DFT results

Ru2Y3Si3 (space group Cmcm) by DFT-r2SCAN -> 4d-projected electron count per Y site in the occupied bands 2.1, DOS-weighted average of E − E_F over occupied Y 4d states -2.25 eV, 4d-projected electron count per Ru site in the occupied bands 7.5, DOS-weighted average of E − E_F over occupied Ru 4d states -2.41 eV, 3p-projected electron count per Si site in the occupied bands 2.9, DOS-weighted average of E − E_F over occupied Si 3p states -2.90 eV
In4P3Bi (space group P-43m), on the lattice of In4As3Bi by MACE-MPA-0 (machine-learned potential) -> lowest optical phonon frequency at Γ (imaginary shown as negative) 53.30 1/cm
Rh8Sr3B6 (space group Fmmm), (010) face, top layer Sr3Rh2, then 3 B and, on the other side, top layer 3 B, then 6 Rh by DFT-r2SCAN -> mean surface excess energy per unit area 1.70 J m-2, mean tensile surface stress averaged over in-plane directions 0.9 N/m
Bi4RhLa2 (space group P-4m2), (001) face, top layer La, then Bi by r2SCAN+rVV10 -> E_vac − E_F 2.74 eV
Al2Ca5As6 (space group Pbam) by DFT-r2SCAN -> formation energy from the elements -1.19 eV/atom
TeAsF (space group P3m1) by AFQMC -> cohesive energy E_c 2.870 eV/atom
CuAgKSbS4 (space group I-4) by HSE06+D3 -> calculated bandgap energy 1.63 eV
RbGeSbBr6 (space group P312), -1% uniaxial strain along [0001] by optB88-vdW (remark: doubtful: it relaxed to a cell whose proportions differ from the given one's by over 8%) -> atomic volume 37.2 Å³ per atom
TaIrSr2O6 (space group C2/m) by r2SCAN shifted to the HSE06 gap -> n_∞ 2.24, high-frequency dielectric constant 5.03, 589 nm refractive index 2.32, Δn (long-wavelength limit) 0.014, optical birefringence at 589 nm 0.015, Abbe value 20
brookite titania (space group Pbca) by DFT-r2SCAN -> s11(0 K) 4.94 1/TPa, s22(0 K) 5.31 1/TPa, s33(0 K) 4.66 1/TPa, s12(0 K) -2.11 1/TPa, s13(0 K) -1.27 1/TPa, s23(0 K) -1.70 1/TPa
orthorhombic dibarium silicate, As dopant on a Si site, in the growth that favours it most by r2SCAN with HSE06 band edges -> defect formation energy at the valence band maximum (q = +1) -3.03 eV, defect formation energy at the valence band maximum (q = 0) 1.40 eV, defect formation energy at the valence band maximum (q = -1) 5.13 eV, defect formation energy at the valence band maximum (q = -2) 10.87 eV, defect formation energy at the valence band maximum (q = -3) 15.93 eV
Ni6CrMo (space group P4/mmm), double counting: fixed, bands: r2scan, kelvin: 600 by r2SCAN+DMFT at 600 K with a fixed double counting -> minimum of the magnetic-ion character at the VBM and at the CBM (DMFT, 0 if gapless or if the gap is set by a wide band) 0.00 %
V2CrGaO6 (space group R3) by r2SCAN+U -> formation energy from the elements -2.37 eV/atom
Ni4Sc3Y (space group R-3m) by DFT-r2SCAN (remark: metallic, and in good metals electrons carry most of the heat) -> bulk/shear modulus ratio 2.72, longitudinal acoustic velocity 4.96 km/s, v_t 2.46 km/s, Debye sound velocity v_D 2.77 km/s, Debye characteristic temperature 323 K, amorphous limit of the lattice thermal conductivity 0.85 W/(m·K)
InHg2AgSe4 (space group Cm) by DFT-HSE06 -> calculated E_g (direct) 0.23 eV, calculated band-gap energy (incl. SOC) 0.20 eV, calculated lowest direct energy gap with spin–orbit effects 0.20 eV
In2SiSeS2 (space group P-1) by r2SCAN and r2SCAN+rVV10 -> ω_LO,max 546 1/cm
CoZr4P (space group P4/mcc) by DFT-r2SCAN -> CIELAB lightness L* 79, CIELAB a* 0.00, CIE 1976 b* coordinate 3, chroma C* 3
PtCr2WC (space group P4/mmm) by HISS -> calculated bandgap energy 0.00 eV
Ca2VO4Cl (space group Pbcm), Pm on Ca's site, site 4c at 0.12 0.25 0 by r2SCAN with HSE06 band edges (remark: further charges may be stable) -> E_ZPL (hole capture, initial charge 0) 3.89 eV, relaxation energy for hole capture in charge state 0 0.76 eV, mean phonon energy E_ph for capture of a hole by the 0 charge state 79 meV, peak emission energy E_em for hole capture at charge 0 (if radiative) 3.12 eV
Ga2SrTe4 (space group Cccm) by r2SCAN+rVV10 -> magnitude of C_Q(Ga) 3.75 MHz, highest nuclear quadrupole resonance frequency of gallium 1.99 MHz
tetragonal PbTiO3 (100) with a Fe3Si (100) overlayer by r2SCAN+rVV10 -> closest atomic contact across the interface 1.90 Å, interfacial dipole 0.0245 eV
ULiBr6 (space group C2/c) by r2SCAN+rVV10 -> magnetization M 0.00 μB per atom
RhPt2MgO6 (space group Cmmm) by DFT-r2SCAN -> volume-normalised absorption cross-section of a small spherical particle in water over 400–700 nm 9.7 μm²/μm³, volume-normalised absorption cross-section of a small spherical particle in water over 700–1350 nm 7.5 μm²/μm³
tetragonal germanium oxide, Mn dopant on a Ge site by DFT-HSE06 -> 300 K emission peak width (FWHM) for capture of a VBM hole by the -1 charge state 0.73 eV